First-principles data

rev-vdW-DF2 run on CuInTe2 in I-42d finished: a = 6.252 Å, lattice constant c = 12.551 Å [measured: a = 6.179, c = 12.365 Å (chalcopyrite, 298 K)]
r²SCAN run on D022 TaNi3 in I4/mmm finished: real part of the relative permittivity at 633 nm = 19, dielectric loss factor ε″ at 633 nm wavelength = 27
r²SCAN+U run on Na14Mn2O9(0001) surface in P-3, outermost layer 3 Na, subsurface 3 O finished: surface energy per unit area = 0.48 J m-2
r²SCAN run on VCrP in Ima2 finished: ρλ along the worst axis = 39.2 ×10⁻¹⁶ Ω m², transport spin polarization = -13 %